1. tetragonal Ca2Pd9Bi in P4/mmm: r2SCAN mean interband ε2 from 800 to 2500 nm 35
2. C49-TiSi2 on InAs(110): r2SCAN with HSE06 band edges (remark: this method failed a lab check: a barrier's change between two contacts on one III–V crystal; this method failed a lab check: a barrier's change between two nitrides or other such compounds on Si or Ge) electron barrier -0.381 eV, hole barrier 0.630 eV
3. monoclinic KTlBa2F8 in P2/m: r2SCAN energy of formation -3.26 eV per atom
4. ZrSi2 on CdZnTe2(110): r2SCAN with HSE06 band edges (remark: this method failed a lab check: a barrier's change between two contacts on one III–V crystal; this method failed a lab check: a barrier's change between two nitrides or other such compounds on Si or Ge) electron barrier 0.60 eV, hole barrier 0.88 eV
5. monoclinic MgIn2 in C2/c, substitutional Cu impurity at the Mg site, substitution level 1/8: r2SCAN (remark: doubtful: this method may have relaxed the cell to another structure than the given one) density of states within about 0.4 eV of the Fermi level 0.376 states/eV per atom
6. YCu4Au3O12 in Im-3: r2SCAN bulk modulus 200 GPa
7. tetragonal Ba6Sb3O2 in I4/mmm: r2SCAN+rVV10 mean Bader charge (Ba) 1.34 e, mean Bader charge (Sb) -1.70 e, mean Bader charge (O) -1.47 e
8. monoclinic Er(SeO3)F in P21/c, T/K = 600: r2SCAN lattice thermal conductivity (a) 2.0 W/(m K), lattice thermal conductivity (b) 1.5 W/(m K), lattice thermal conductivity (c) 1.5 W/(m K)